Simulation summary

ScSe2 in C2/m, Se-site F, most favourable growth environment for this defect, position 4i, (x, y, z) = (0.46, 0, 0.79) / r2SCAN with HSE06 band edges / formation energy with Fermi level at valence band top (charge -1) 0.84 eV
Si13As9 in P2/m, temperature: 300 / r²SCAN / lattice thermal conductivity along c at 300 K by the Boltzmann equation in r2SCAN 17.75 W/(m K)
Sc2Zr in C2/c / r²SCAN / elastic constant (C46) 1.2 GPa
Ce2CoNi2 in C2/m / r²SCAN / electrons per atom (filled shells, Ni 3d) 8.7 / band centre from the Fermi level (filled shells, Ni 3d) -2.37 eV
YCuSn2 in P4/nmm / r²SCAN / states at the Fermi level per eV per atom of its element (Y 4d) 0.63 / states at the Fermi level per eV per atom of its element (Cu 3d) 0.11 / states at the Fermi level per eV per atom of its element (Sn 5s) 0.038 / states at the Fermi level per eV per atom of its element (Sn 5p) 0.43
Ag2FeO4 in Fd-3m / r²SCAN / energy of formation -0.63 eV/atom
YIn3Se6 in P21/m / r2SCAN+rVV10 / bulk modulus 62 GPa
Mg3Pd7P4 in C2/m / r²SCAN / states at the Fermi level 0.42 per eV per atom
C10H18 in P21/c / SCC-DFTB+LJ (tight binding) / mean electron mass 1.82 m_e
Ca2RuO4 in Pbca / r²SCAN / density 4.56 g/cm³ / energy above competing phases 21 meV/atom / cohesive energy 5.50 eV/atom
ZrTi2AgN in P4/mmm, uniaxial strain ∥ [110]: +1% / LDA / volume 14.7 Å³/atom
CoIF2 in C2/m / r2SCAN+U+rVV10 / sizes of spin moments (with spin-orbit coupling, Co) 2.63 μB